Crystal  Space group  Method  Result
trigonal Ge2Sb2Te5(0001) covered by hexagonal InN(0001)A  -  r2SCAN+rVV10  work per unit area to separate the interface into two free surfaces 1.04 J/m^2; shortest interatomic distance across the interface 2.03 Å; interface dipole -0.08 eV
ScPt5As  P4/mmm, No. 123  DFT-r2SCAN  elastic constant C11 294 GPa; elastic constant C12 175 GPa; elastic constant C13 160 GPa; elastic constant C33 285 GPa; elastic constant C44 74.7 GPa; elastic constant C66 109 GPa
ZnGa4Al15  P4/mmm, No. 123  DFT-r2SCAN  real dielectric function ε1(633 nm) -62; imaginary dielectric function ε2(633 nm) 32
La6Bi2SbSe3  C2/m, No. 12  r2SCAN+rVV10  density of states at the Fermi energy including spin-orbit interaction 0.47 per eV per atom